Calculated properties

the study of doping limits (r2SCAN, against HSE06's band edges) gives monoclinic Sn$_4$Sr$_3$BaO$_{12}$ (space group Pm) a n-type doping limit below the conduction-band bottom of -1.07 eV and a p-type doping limit above the valence-band top of 1.03 eV.

r2SCAN+U gives rhombohedral PuU$_4$O$_{10}$ (space group R$\bar{3}$m) an electrons per atom (filled shells, Pu 5f) of 4.9, a band centre from the Fermi level (filled shells, Pu 5f) of -2.23 eV, an electrons per atom (filled shells, O 2p) of 4.7 and a band centre from the Fermi level (filled shells, O 2p) of -4.42 eV.

r2SCAN+rVV10 gives orthorhombic H$_3$OF (space group Pnma) an elastic constant (C11) of 18.6 GPa, an elastic constant (C12) of 9.0 GPa, an elastic constant (C13) of 10.1 GPa, an elastic constant (C22) of 88.5 GPa, an elastic constant (C23) of 29.0 GPa and an elastic constant (C33) of 31.5 GPa.

r²SCAN gives monoclinic TaTiSc$_2$N$_4$ (space group P2/m) a permittivity at 633 nm (ε1) of -8.5 and a permittivity at 633 nm (ε2) of 4.4.

r²SCAN gives monoclinic Y$_2$Na$_2$B$_2$TeO$_{10}$ (space group P2$_1$/c) an electrons per atom (filled shells, Y 4d) of 1.1, a band centre from the valence band top (filled shells, Y 4d) of -2.71 eV, an electrons per atom (filled shells, B 2p) of 1.0, a band centre from the valence band top (filled shells, B 2p) of -4.04 eV, an electrons per atom (filled shells, Te 5s) of 0.7 and a band centre from the valence band top (filled shells, Te 5s) of -9.48 eV.

r²SCAN predicts that rhombohedral Sc$_2$SiS (space group R$\bar{3}$m) has a rms displacement at 298 K (Sc, c) of 0.081 Å, a rms displacement at 298 K (Sc, perpendicular to c) of 0.080 Å, a rms displacement at 298 K (Si, c) of 0.072 Å, a rms displacement at 298 K (Si, perpendicular to c) of 0.082 Å, a rms displacement at 298 K (S, c) of 0.076 Å and a rms displacement at 298 K (S, perpendicular to c) of 0.076 Å.

r2SCAN+rVV10 predicts that orthorhombic Y$_2$SiSe (space group Cmcm) has a density of 5.22 g/cm³, an energy above competing phases of 54 meV/atom, a cohesive energy of 5.56 eV/atom and a states at Fermi level of 0.39 per eV per atom.

r²SCAN predicts that the 193Ir Mössbauer spectrum of tetragonal Sn$_2$AuIrLa (space group P4/nmm) has an isomer shift against Ir metal (Ir) of 0.10 mm/s.

r²SCAN gives orthorhombic AuLaOTe (space group Cmme) a gap slope with pressure of -24.9 meV/GPa, a theoretical gap slope with log volume of 1.77 eV, a theoretical least direct gap slope with log volume of 1.99 eV and a hydrostatic bulk modulus of 71.1 GPa.

PET-OMat-S (machine-learned potential) gives Na2SeO4 (space group Cmcm) (+1.5% uniaxial strain along [010]) an energy relative to the unstrained cell of 0.629 meV/atom and a uniaxial stress, positive in tension of 0.900 GPa.

HSE06 predicts that rhombohedral ZrBi$_2$CaO$_6$ (space group R3) has an electronic permittivity of 4.79, a refractive index of 2.19, a birefringence of 0.059, a reflectance below the gap of 0.139 and an electronic polarisability of 20.1 Å³ per formula unit.

r²SCAN predicts that monoclinic Mg$_3$K$_2$F$_8$ (space group C2/m) has a mean Bader charge (K) of 0.90 e, a mean Bader charge (Mg) of 1.79 e and a mean Bader charge (F) of -0.90 e.

r²SCAN gives monoclinic Sc$_6$As$_2$PSe$_3$ (space group C2/m) an energy of formation of -1.79 eV/atom.

GAM predicts that tetragonal In$_4$Pt$_3$IrSr$_2$ (space group P$\bar{4}$m2) has an energy of formation of -0.29 eV/atom.

r2SCAN+U shifted to the HSE06 gap predicts that LiMnTiF6 (space group P321) has a refractive index at long wavelengths of 1.52, an electronic permittivity of 2.30, a refractive index at 589 nm of 1.53, a birefringence at long wavelengths of 0.002, a birefringence at 589 nm of 0.002 and a Abbe number of 61.

HSE06 gives triclinic PdPt$_2$Co (space group P$\bar{1}$) a volume of 14.6 Å³/atom.